We ran PET-OMat-S (machine-learned potential) on Sb substituting for Te (site 1 of 4) in ZrSeTe [Cm] (1 in 12) (remark: doubtful: it includes the strain energy of another functional's geometry) and found that its energy of substitution is 1.45 eV.
We ran r2SCAN+U on rhodochrosite (manganese(II) carbonate) and found that its principal EFG component V<sub>zz</sub> at the O site is 12.2 ×10²¹ V/m², its EFG asymmetry parameter η at the O site is 0.95, its size of the O NMR quadrupolar coupling C<sub>Q</sub> is 7.54 MHz and its highest ν<sub>NQR</sub>(O) is 2.01 MHz.
When Ca6Ga5 [Immm] is calculated with r²SCAN, the intraband plasma frequency is 3.32 eV, the v<sub>F</sub>,rms is 4.33 ×10⁵ m/s, the bulk resistivity × electron mean free path is 21.5 ×10⁻¹⁶ Ω m², the plasma frequency along the direction where it is lowest is 2.98 eV, the largest principal value of ω<sub>p</sub> is 3.68 eV and the product of bulk resistivity and mean free path (ρ<sub>0λ</sub>) along the optimal axis is 20.4 ×10⁻¹⁶ Ω m².
We ran r²SCAN on CrP<sub>4</sub> (chromium phosphide) [C2/c] and found that its density of states at the Fermi level is 0.19 per eV per atom.
When recoil-free γ-ray resonance absorption by ruthenium-99 in MnRuRhSi (manganese ruthenium rhodium silicide) [F-43m] is calculated with r²SCAN, the EFG asymmetry parameter η at the Ru site is 0.00.
We ran r²SCAN on Sr<sub>3</sub>MnN<sub>3</sub> (strontium manganese nitride) [P6<sub>3</sub>/m] (+1% (0001) biaxial strain) (remark: doubtful) and found that its near-E<sub>F</sub> spin polarization is 71.32 %.
When Cd<sub>3</sub>Hg<sub>2</sub>S<sub>3</sub>Te<sub>2</sub> [I-4m2] ([001] axis strained uniaxially by -1.2%) is calculated with SevenNet-0 (machine-learned potential), the volume per atom is 30.2 Å3/atom.
We ran r2SCAN+rVV10 on P3121 AlAsO4(01-12) on P2/c ScTaO4(010) and found that its shortest interatomic distance across the interface is 1.89 Å.
When Hf2Pd3Au [P4mm] is calculated with r²SCAN, the distance between the nearest hafnium and palladium atoms is 2.78 Å, the d<sub>NN</sub>(Pd–Pd) is 2.80 Å and the distance between the nearest palladium and gold atoms is 2.83 Å.
We ran r²SCAN on La2Pd2AlGa3Ge2 [C2] and found that its enthalpy of formation is -0.78 eV atom⁻¹.
When the (011) surface of Sr3Si4P6 [P21/m] (ending in Sr over Sr and SiP2, from the bulk band edges) is calculated with HSE06, the conduction band minimum below the vacuum level is 2.96 eV.
We ran r²SCAN on TaRh<sub>3</sub> intermetallic [R-3m] and found that its bare intraband plasma frequency ħω_p is 4.56 eV, its smallest eigenvalue of the unscreened plasma frequency tensor is 3.67 eV, its energy of the lowest plasmon mode is 10.37 eV, its solar absorptance of an opaque sample is 40 %, its T<sub>lum</sub> (film thickness 10 nm) is 14 % and its energy width ΔE of the hyperbolic window is 0.00 eV.